MnSiO3 in P21/c | optB86b-vdW (remark: in its own antiferromagnetic order) | magnetization M: 0.00 μB per atom
PtCo₆Rh in P4/mmm, biaxially strained by -4.5% in the (100) plane | r2SCAN | magnetization M: 1.58 μB per atom
IrFe₃U₂P₄ in P-4m2 | r2SCAN | magnetization M: 0.00 μB per atom
InFeBa₂O₆ in Fm-3m | r2SCAN+U | magnetization M: 0.33 μB per atom
Pd6CuZn2 in P42/mnm | r2SCAN | magnetization M: 0.00 μB per atom
Ni₉ZrSc₂ in P6₃/mmc | r2SCAN | magnetization M: 0.08 μB per atom
PtPd₂Co₂ in Immm | r2SCAN | magnetization M: 1.04 μB per atom
ZnTiN2 in P-4m2 | r2SCAN | magnetization M: 0.00 μB per atom
Co₁₉Zn₅O₃₂ in R3m | r2SCAN+U | magnetization M: 0.00 μB per atom
Cr₃GaMn₂Se₈ in R-3m | r2SCAN | magnetization M: 0.00 μB per atom
PaCe₃Li₄Se₈ in R-3m | r2SCAN | magnetization M: 0.31 μB per atom
NbBiSb₂Te₆ in C2/m | r2SCAN+rVV10 (remark: the magnetic order is undecided) | magnetization M: 0.20 μB per atom